DFT results

r²SCAN+rVV10 shifted to the HSE06 gap predicts that Ba2Ca2BiSbO (#107) has a refractive index perpendicular to the c axis at 589 nm of 3.17 and a real part of the refractive index for E ∥ c at 589 nm of 3.29.